r2SCAN+rVV10 run on Na₂SrOsCl₈ (P2/m, monoclinic) finished: main component Vzz of the EFG tensor at Na = 0.43 ×10²¹ V/m², electric field gradient asymmetry η at the sodium nucleus = 0.07, Na quadrupolar coupling magnitude = 1.09 MHz, highest-frequency Na NQR line = 0.546 MHz, main component Vzz of the EFG tensor at Sr = -9.31 ×10²¹ V/m², electric field gradient asymmetry η at the strontium nucleus = 0.96
DFT (r2SCAN) run on Sr2CaWO6 (Pmmn) finished: main component Vzz of the EFG tensor at Sr = -2.68 ×10²¹ V/m², electric field gradient asymmetry η at the strontium nucleus = 0.95, Sr quadrupolar coupling magnitude = 19.8 MHz, highest-frequency Sr NQR line = 3.04 MHz, main component Vzz of the EFG tensor at Ca = -1.05 ×10²¹ V/m², electric field gradient asymmetry η at the calcium nucleus = 0.92
DFT (r2SCAN) run on LiPaGeS₄ (Imma, orthorhombic) finished: main component Vzz of the EFG tensor at Ge = 2.06 ×10²¹ V/m², electric field gradient asymmetry η at the germanium nucleus = 0.57, Ge quadrupolar coupling magnitude = 9.78 MHz, highest-frequency Ge NQR line = 1.59 MHz
DFT (r2SCAN) run on La₂ZnRuO₆ (R3̄, rhombohedral) finished: main component Vzz of the EFG tensor at La = 9.93 ×10²¹ V/m², electric field gradient asymmetry η at the lanthanum nucleus = 0.00, La quadrupolar coupling magnitude = 49.5 MHz, highest-frequency La NQR line = 10.6 MHz, main component Vzz of the EFG tensor at Zn = 1.43 ×10²¹ V/m², electric field gradient asymmetry η at the zinc nucleus = 0.00
DFT (r2SCAN) run on SrAuZn₂Ga (Imm2, orthorhombic) finished: main component Vzz of the EFG tensor at Sr = 0.38 ×10²¹ V/m², Sr quadrupolar coupling magnitude = 2.77 MHz, highest-frequency Sr NQR line = 0.462 MHz, main component Vzz of the EFG tensor at Ga = 1.65 ×10²¹ V/m², electric field gradient asymmetry η at the gallium nucleus = 0.33
DFT (r2SCAN) run on Sr₂GaGe (P2₁/m, monoclinic) finished: main component Vzz of the EFG tensor at Ga = 2.59 ×10²¹ V/m², electric field gradient asymmetry η at the gallium nucleus = 0.23, Ga quadrupolar coupling magnitude = 10.7 MHz, highest-frequency Ga NQR line = 5.40 MHz, main component Vzz of the EFG tensor at Ge = 2.83 ×10²¹ V/m², electric field gradient asymmetry η at the germanium nucleus = 0.49
DFT (r2SCAN) run on Mg3Nb2O8 (Cmce) finished: main component Vzz of the EFG tensor at Nb = -3.64 ×10²¹ V/m², electric field gradient asymmetry η at the niobium nucleus = 0.07, Nb quadrupolar coupling magnitude = 28.2 MHz, highest-frequency Nb NQR line = 4.70 MHz
DFT (r2SCAN) run on Na₂BaOsO₅ (Immm, orthorhombic) finished: main component Vzz of the EFG tensor at Na = 0.95 ×10²¹ V/m², electric field gradient asymmetry η at the sodium nucleus = 0.66, Na quadrupolar coupling magnitude = 2.38 MHz, highest-frequency Na NQR line = 1.27 MHz, main component Vzz of the EFG tensor at Ba = 13.6 ×10²¹ V/m², electric field gradient asymmetry η at the barium nucleus = 0.09
DFT (r2SCAN) run on La2Ru2B2C (C2/m) finished: main component Vzz of the EFG tensor at La = -9.04 ×10²¹ V/m², electric field gradient asymmetry η at the lanthanum nucleus = 0.18, La quadrupolar coupling magnitude = 45.0 MHz, highest-frequency La NQR line = 9.61 MHz, main component Vzz of the EFG tensor at Ru = 5.00 ×10²¹ V/m², electric field gradient asymmetry η at the ruthenium nucleus = 0.91
DFT (r2SCAN) run on Na₂Bi₄O₇ (C2/c, monoclinic) finished: main component Vzz of the EFG tensor at Na = 2.01 ×10²¹ V/m², electric field gradient asymmetry η at the sodium nucleus = 0.09, Na quadrupolar coupling magnitude = 5.06 MHz, highest-frequency Na NQR line = 2.53 MHz
DFT (r2SCAN) run on SrPdTeO6 (P312) finished: main component Vzz of the EFG tensor at Sr = -6.52 ×10²¹ V/m², electric field gradient asymmetry η at the strontium nucleus = 0.00, Sr quadrupolar coupling magnitude = 48.1 MHz, highest-frequency Sr NQR line = 8.02 MHz, main component Vzz of the EFG tensor at Te = 5.25 ×10²¹ V/m², electric field gradient asymmetry η at the tellurium nucleus = 0.00
DFT (r2SCAN) run on Ca₂NiAu (Amm2, orthorhombic) finished: main component Vzz of the EFG tensor at Ni = 1.44 ×10²¹ V/m², electric field gradient asymmetry η at the nickel nucleus = 0.29, Ni quadrupolar coupling magnitude = 5.63 MHz, highest-frequency Ni NQR line = 2.85 MHz
DFT (r2SCAN) run on Ca₂LaZn₂ (Cmcm, orthorhombic) finished: main component Vzz of the EFG tensor at La = -4.14 ×10²¹ V/m², electric field gradient asymmetry η at the lanthanum nucleus = 0.09, La quadrupolar coupling magnitude = 20.6 MHz, highest-frequency La NQR line = 4.42 MHz
r2SCAN+rVV10 run on TiP₂Se₆ (R3, rhombohedral) finished: main component Vzz of the EFG tensor at Ti = -2.10 ×10²¹ V/m², electric field gradient asymmetry η at the titanium nucleus = 0.00, Ti quadrupolar coupling magnitude = 12.6 MHz, highest-frequency Ti NQR line = 2.69 MHz
r2SCAN+rVV10 run on CsK3ZnSb2 (P63/mmc) finished: main component Vzz of the EFG tensor at Cs = 0.62 ×10²¹ V/m², electric field gradient asymmetry η at the cesium nucleus = 0.00, Cs quadrupolar coupling magnitude = 0.051 MHz, highest-frequency Cs NQR line = 0.011 MHz, main component Vzz of the EFG tensor at Zn = -15.1 ×10²¹ V/m², electric field gradient asymmetry η at the zinc nucleus = 0.00
DFT (r2SCAN) run on RbIrO4 (C2/c) finished: main component Vzz of the EFG tensor at Rb = 3.32 ×10²¹ V/m², electric field gradient asymmetry η at the rubidium nucleus = 0.30, Rb quadrupolar coupling magnitude = 10.7 MHz, highest-frequency Rb NQR line = 5.44 MHz
r2SCAN+rVV10 run on K₂AgAsI₆ (R3, rhombohedral) finished: main component Vzz of the EFG tensor at Ag = 13.9 ×10²¹ V/m², electric field gradient asymmetry η at the silver nucleus = 0.00, main component Vzz of the EFG tensor at As = -1.37 ×10²¹ V/m², electric field gradient asymmetry η at the arsenic nucleus = 0.00, As quadrupolar coupling magnitude = 10.3 MHz, highest-frequency As NQR line = 5.17 MHz
DFT (r2SCAN) run on Dy(HCO₂)₃ (R3m, rhombohedral) finished: main component Vzz of the EFG tensor at H = 2.38 ×10²¹ V/m², electric field gradient asymmetry η at the hydrogen nucleus = 0.06, H quadrupolar coupling magnitude = 0.165 MHz, highest-frequency H NQR line = 0.126 MHz, main component Vzz of the EFG tensor at C = 4.54 ×10²¹ V/m², electric field gradient asymmetry η at the carbon nucleus = 0.66
DFT (r2SCAN) run on Zr₂Pd₃Au₂ (C2/m, monoclinic) finished: main component Vzz of the EFG tensor at Zr = -2.20 ×10²¹ V/m², electric field gradient asymmetry η at the zirconium nucleus = 0.14, Zr quadrupolar coupling magnitude = 9.35 MHz, highest-frequency Zr NQR line = 2.79 MHz
DFT (r2SCAN) run on Y₆C₃S (P2₁/m, monoclinic) finished: main component Vzz of the EFG tensor at S = 1.84 ×10²¹ V/m², electric field gradient asymmetry η at the sulfur nucleus = 0.20, S quadrupolar coupling magnitude = 3.09 MHz, highest-frequency S NQR line = 1.56 MHz
DFT (r2SCAN) run on CaCuAg (P-6m2) finished: main component Vzz of the EFG tensor at Ca = -0.80 ×10²¹ V/m², electric field gradient asymmetry η at the calcium nucleus = 0.00, Ca quadrupolar coupling magnitude = 0.785 MHz, highest-frequency Ca NQR line = 0.168 MHz, main component Vzz of the EFG tensor at Cu = 3.81 ×10²¹ V/m², electric field gradient asymmetry η at the copper nucleus = 0.00
DFT (r2SCAN) run on Zr2Ir5Ga (Pbam) finished: main component Vzz of the EFG tensor at Zr = -1.81 ×10²¹ V/m², electric field gradient asymmetry η at the zirconium nucleus = 0.68, Zr quadrupolar coupling magnitude = 7.71 MHz, highest-frequency Zr NQR line = 2.15 MHz, main component Vzz of the EFG tensor at Ga = -4.24 ×10²¹ V/m², electric field gradient asymmetry η at the gallium nucleus = 0.47
DFT (r2SCAN) run on monoclinic double perovskite Sr₂SmNbO₆ finished: main component Vzz of the EFG tensor at Sr = -4.99 ×10²¹ V/m², electric field gradient asymmetry η at the strontium nucleus = 0.11, Sr quadrupolar coupling magnitude = 36.8 MHz, highest-frequency Sr NQR line = 6.12 MHz, main component Vzz of the EFG tensor at Nb = 1.71 ×10²¹ V/m², electric field gradient asymmetry η at the niobium nucleus = 0.75
DFT (r2SCAN) run on TaRhPt3 (C2/c) finished: main component Vzz of the EFG tensor at Ta = 8.74 ×10²¹ V/m², Ta quadrupolar coupling magnitude = 670 MHz, highest-frequency Ta NQR line = 143 MHz, main component Vzz of the EFG tensor at Rh = -4.79 ×10²¹ V/m², electric field gradient asymmetry η at the rhodium nucleus = 0.73
DFT (r2SCAN) run on Sr3IrAg (C2/m) finished: main component Vzz of the EFG tensor at Ag = -6.52 ×10²¹ V/m², electric field gradient asymmetry η at the silver nucleus = 0.06
DFT (r2SCAN) run on Co₅Cu (Amm2, orthorhombic) finished: main component Vzz of the EFG tensor at Cu = -0.33 ×10²¹ V/m², electric field gradient asymmetry η at the copper nucleus = 0.55, Cu quadrupolar coupling magnitude = 1.73 MHz, highest-frequency Cu NQR line = 0.909 MHz
DFT (r2SCAN) run on CaPt₂Si₂ (I4/mmm, tetragonal) finished: main component Vzz of the EFG tensor at Ca = -0.85 ×10²¹ V/m², electric field gradient asymmetry η at the calcium nucleus = 0.00, Ca quadrupolar coupling magnitude = 0.839 MHz, highest-frequency Ca NQR line = 0.180 MHz, electric field gradient asymmetry η at the silicon nucleus = 0.00
DFT (r2SCAN) run on HfO₂ (P2₁2₁2, orthorhombic) finished: main component Vzz of the EFG tensor at Hf = 34.4 ×10²¹ V/m², electric field gradient asymmetry η at the hafnium nucleus = 0.33, Hf quadrupolar coupling magnitude = 2804 MHz, highest-frequency Hf NQR line = 594 MHz
DFT (r2SCAN) run on TiNb₂Ge₆ (C222, orthorhombic) finished: main component Vzz of the EFG tensor at Ti = 1.19 ×10²¹ V/m², electric field gradient asymmetry η at the titanium nucleus = 0.07, Ti quadrupolar coupling magnitude = 7.09 MHz, highest-frequency Ti NQR line = 1.52 MHz, main component Vzz of the EFG tensor at Nb = -1.59 ×10²¹ V/m², electric field gradient asymmetry η at the niobium nucleus = 0.95
DFT (r2SCAN) run on La₃NiGa₅ (P6̄2m, hexagonal) finished: main component Vzz of the EFG tensor at La = -6.40 ×10²¹ V/m², electric field gradient asymmetry η at the lanthanum nucleus = 0.78, La quadrupolar coupling magnitude = 31.9 MHz, highest-frequency La NQR line = 6.38 MHz, main component Vzz of the EFG tensor at Ni = 2.75 ×10²¹ V/m², electric field gradient asymmetry η at the nickel nucleus = 0.00
DFT (r2SCAN) run on KBeMnS₃ (Cmcm, orthorhombic) finished: main component Vzz of the EFG tensor at K = -1.92 ×10²¹ V/m², electric field gradient asymmetry η at the potassium nucleus = 0.32, K quadrupolar coupling magnitude = 2.79 MHz, highest-frequency K NQR line = 1.42 MHz, main component Vzz of the EFG tensor at Be = -0.087 ×10²¹ V/m², electric field gradient asymmetry η at the beryllium nucleus = 0.02
r2SCAN+rVV10 run on CsRb2I2Br (I4/mmm) finished: main component Vzz of the EFG tensor at Cs = -0.49 ×10²¹ V/m², electric field gradient asymmetry η at the cesium nucleus = 0.00, Cs quadrupolar coupling magnitude = 0.041 MHz, highest-frequency Cs NQR line = 0.009 MHz, main component Vzz of the EFG tensor at Rb = 0.149 ×10²¹ V/m², electric field gradient asymmetry η at the rubidium nucleus = 0.00